{"formula": "InSn", "sg": "P4/mmm, tetragonal", "xc": "DFT-r2SCAN", "zz component of the In electric-field-gradient tensor in its principal axis system [×10²¹ V/m²]": 4.16, "In quadrupolar asymmetry parameter ηQ": 0.00, "magnitude of the In quadrupole coupling constant [MHz]": 77.6, "highest-frequency In NQR line [MHz]": 12.9, "zz component of the Sn electric-field-gradient tensor in its principal axis system [×10²¹ V/m²]": 6.11, "Sn quadrupolar asymmetry parameter ηQ": 0.00}
{"formula": "Ti3CrMn4", "sg": "P4/mmm, tetragonal", "xc": "DFT-r2SCAN", "zz component of the Cr electric-field-gradient tensor in its principal axis system [×10²¹ V/m²]": -1.55, "Cr quadrupolar asymmetry parameter ηQ": 0.00, "magnitude of the Cr quadrupole coupling constant [MHz]": 5.63, "highest-frequency Cr NQR line [MHz]": 2.82}
{"formula": "KInThBr6", "sg": "P-31c", "xc": "r2SCAN+rVV10", "zz component of the Br electric-field-gradient tensor in its principal axis system [×10²¹ V/m²]": -7.38, "Br quadrupolar asymmetry parameter ηQ": 0.56, "magnitude of the Br quadrupole coupling constant [MHz]": 55.1, "highest-frequency Br NQR line [MHz]": 29.0}
{"formula": "Y2PtAl6", "sg": "P-3m1, trigonal", "xc": "DFT-r2SCAN", "zz component of the Y electric-field-gradient tensor in its principal axis system [×10²¹ V/m²]": 5.39, "Y quadrupolar asymmetry parameter ηQ": 0.00, "zz component of the Al electric-field-gradient tensor in its principal axis system [×10²¹ V/m²]": -1.04, "Al quadrupolar asymmetry parameter ηQ": 0.95, "magnitude of the Al quadrupole coupling constant [MHz]": 3.70, "highest-frequency Al NQR line [MHz]": 0.987}